Compound  Space group  Method  Hole DOS effective mass [m_0]  Effective valence band density of states (300 K) [cm^-3]  Valence-band separation E_v1 − E_v2 [eV]
C16H14Ag4I5N  Pc  r2SCAN+rVV10  5.3  3.1e+20  0.00
monoclinic Bi2InS4Cl  C2/m  r2SCAN+rVV10  3.4  1.6e+20  0.02